First-principles data

With HSE06 hybrid DFT, we obtain for FeAlO(PO4) (P2_1/c) a clamped-ion dielectric permittivity ε(∞) of 2.57, a refr. index of 1.60, a n_max − n_min of 0.030, a sub-bandgap reflectance of 0.054 and an electronic polarisability of 8.41 Å³ per formula unit.
Calculations on LiGdAuAl (F-43m) with r2SCAN meta-GGA yield a Gd-projected spin moment magnitude from a calculation with spin-orbit coupling of 7.08 Bohr magnetons.
With HSE06 + spin-orbit coupling, we obtain for Bi3AsTe3 (P2_1/m) an intrinsic thermopower along the third most conductive direction at room temperature of -137 μV/K, an intrinsic thermopower along the third most conductive direction at 600 K of -114 μV/K and an intrinsic thermopower along the third most conductive direction at 900 K of -109 μV/K.
Calculations on the (110) surface of Pb7Hf3O20 (P2/c) with r2SCAN meta-GGA yield a surface energy γ of 1.14 J m⁻².
With r2SCAN + spin-orbit coupling, we obtain for Ba5Ti2N6 (P-1) a magnitude of the valence-band spin splitting of 0.00 meV, a valence-band spin-splitting coefficient α of 0.00 eV Å, a CB spin splitting of 0.00 meV and a spin-splitting strength α in the conduction band of 0.00 eV Å.
With r2SCAN+U shifted to the HSE06 gap, we obtain for RbMn3AlO8 (Cm) a long-wavelength refractive index of 2.32, a clamped-ion dielectric permittivity ε(∞) of 5.40, a n at 589 nm of 2.46, a static electronic birefringence of 0.156, a birefringence value (Δn) at λ = 589 nm of 0.171 and an Abbe no. of 13.
Calculations on LaAuZnAl2 (I-4m2) with r2SCAN meta-GGA yield a mean interband ε″ (800–2500 nm) of 24.
Calculations on ScZrCu6 (Pmm2) with r2SCAN meta-GGA yield a heat of formation of -0.16 eV atom⁻¹.